{"compound": "monoclinic nickel(II) tungstate (NiWO4)", "space_group": "P2/c", "method": "DFT (PBEsol)", "conventional cell volume (Z = 2) [Å³]": 125.1}
{"compound": "orthorhombic cadmium(II) bromide (CdBr2)", "space_group": "Pnnm", "method": "r²SCAN+rVV10", "conventional cell volume (Z = 2) [Å³]": 171.7}
{"compound": "inverse perovskite Ba3OPb", "space_group": "Pm-3m", "method": "DFT (r2SCAN)", "conventional cell volume (5 atoms) [Å³]": 165.4, "volume per atom [Å³]": 33.08}
{"compound": "hexagonal LaCu2Ga3 intermetallic", "space_group": "P6/mmm", "method": "DFT (r2SCAN)", "conventional cell volume [Å³]": 103.7, "number of atoms in the cell": 6}
{"compound": "orthorhombic aluminum tungstate", "method": "r²SCAN0", "conventional cell volume [Å³]": 1033, "number of formula units Z": 4}
{"compound": "MnFePtNi", "space_group": "P4mm", "method": "DFT (PBEsol)", "conventional cell volume [Å³]": 50.23, "number of formula units Z": 1}
{"compound": "cubic Pd3In intermetallic", "space_group": "Pm-3m", "method": "DFT (r2SCAN)", "conventional cell volume (4 atoms) [Å³]": 63.96}
{"compound": "MnSeO3", "space_group": "P21/c", "method": "r²SCAN+U", "conventional cell volume (Z = 8) [Å³]": 600.0}